Simulation summary

Compound  Space group  Method  Remark  Result
zuktamrurite (iron diphosphide)  -  DFT (PBEsol)  -  unit cell volume (6 atoms) 73.68 Å³
tetragonal Cs₂HI  P4/mbm  DFT (PBEsol)  -  unit cell volume (Z = 2) 323.8 Å³
CoWN2  P63mc  hybrid DFT (HSE06)  not the ground state  unit cell volume 83.30 Å³; number of formula units Z 2; volume per atom 10.41 Å³
CaSn2P2  R-3m  DFT (r2SCAN)  -  unit cell volume (hexagonal axes, Z = 3) 369.6 Å³
tetragonal gallium selenide  I4/mcm  DFT (LDA)  -  unit cell volume 341.1 Å³; number of atoms in the cell 16; volume per atom 21.32 Å³
triclinic Hf₁₅SiO₃₂  P1  DFT (r2SCAN)  -  unit cell volume 539.0 Å³; number of atoms in the cell 48
orthorhombic WIr₂Co  Amm2  MS-B86bl  -  unit cell volume (16 atoms) 216.5 Å³
tetragonal Cu₇Ag  I4/mmm  DFT (r2SCAN)  -  unit cell volume (Z = 2) 195.0 Å³
In2GaSb3  I-4m2  MACE-MPA-0 (machine-learned potential)  -  unit cell volume (12 atoms) 407.0 Å³
orthorhombic Sr₃MgHfN₄  Pnna  r2SCAN+rVV10  -  unit cell volume (Z = 4) 635.4 Å³
monoclinic WTi₂SiO₈  Pm  DFT (r2SCAN)  -  unit cell volume (Z = 1) 119.7 Å³
monoclinic WTaGeSi₃  Cm  optB88-vdW  -  unit cell volume (12 atoms) 179.0 Å³
Hf3TiCN3  P4mm  DFT (PBE)  -  unit cell volume (Z = 1) 91.73 Å³
tetragonal Nb₂Ni₄Al₃Ge₃  I4/mmm  r2SCAN+rVV10  -  unit cell volume (Z = 2) 319.5 Å³
niningerite (magnesium sulfide)  -  DFT (PBEsol)  -  unit cell volume (8 atoms) 139.0 Å³; volume per atom 17.37 Å³
monoclinic Al₂Si₂O₇  C2/c  rigid-ion Morse (force field)  -  unit cell volume 452.4 Å³; number of atoms in the cell 44
cubic LuAc₂AlO₆  Fm-3m  DFT (r2SCAN)  -  unit cell volume (Z = 4) 527.6 Å³
triclinic KPuSn₂F₈  P-1  r2SCAN+U  -  unit cell volume 215.9 Å³; number of formula units Z 1
cubic GaMo₄S₈  F-43m  BLYP  -  unit cell volume (Z = 4) 1010 Å³; volume per atom 19.42 Å³
cubic cesium lead chloride  -  PW91  -  unit cell volume (5 atoms) 187.5 Å³
orthorhombic Sb₂WO₆  Aea2  rSCAN  doubtful: it relaxed to a cell whose proportions differ from the given one's by over 8%  unit cell volume (Z = 4) 501.1 Å³
triclinic Sc₁₇Mo₃TcO₃₅F  P1  DFT (r2SCAN)  -  unit cell volume (57 atoms) 646.4 Å³
Y3RhGe2  Pnma  DFT (r2SCAN)  -  unit cell volume (Z = 4) 553.4 Å³
trigonal Zr₄NbHgCdTlB₈  P31m  DFT (r2SCAN)  -  unit cell volume 648.5 Å³; number of atoms in the cell 48
tetragonal Hg₄S₂TeSe  P-4m2  Stillinger-Weber (force field)  -  unit cell volume 444.6 Å³; number of formula units Z 2
TaSeS  P-3m1  r2SCAN+rVV10  -  unit cell volume (Z = 2) 125.5 Å³
Ge3Si  P-3m1  AM05  -  unit cell volume 176.0 Å³; number of formula units Z 2; volume per atom 22.00 Å³
orthorhombic NpTa₂N₅  Cmcm  DFT (r2SCAN)  -  unit cell volume 442.6 Å³; number of atoms in the cell 32
MgCr2O4  Cmc21  DFT (PBE)  -  unit cell volume (Z = 4) 267.0 Å³
orthorhombic ScCuOS  Pmm2  optB88-vdW  -  unit cell volume 59.42 Å³; number of atoms in the cell 4
triclinic Cu₁₆Al₁₆Si₄O₄₁  P1  r2SCAN+U+rVV10  -  unit cell volume 800.8 Å³; number of atoms in the cell 77
monoclinic Li₂MnF₄  C2/c  r2SCAN+U  -  unit cell volume 304.4 Å³; number of atoms in the cell 28; volume per atom 10.87 Å³